Computed values

According to HSE, tetragonal Ir2CoPt (P4mm, no. 99) (moments aligned ↑↑↓↓) has a calculated bandgap energy of 0.0 eV.
According to r²SCAN, YZr2Ru (Immm) has a reflectivity for light of wavelength 450 nm of 53 %, a reflectivity for light of wavelength 550 nm of 54 %, a reflectivity for light of wavelength 633 nm of 55 % and a reflectivity for light of wavelength 650 nm of 55 %.
According to GGA-PBEsol, tetragonal MnFePdNi9 (P4mm, no. 99) has a calculated density of 9.388 g/cm3, a mean nearest-neighbor separation of 2.463 Å, a cell parameter a of 3.531 Å, a lattice parameter c of 10.57 Å and an average distance from the Pd site to its 12 nearest neighbors of 2.533 Å.
According to r²SCAN, tetragonal Ti2NbPtN (P4/mmm, no. 123) has a density of states at the Fermi energy of 0.57 per eV per atom.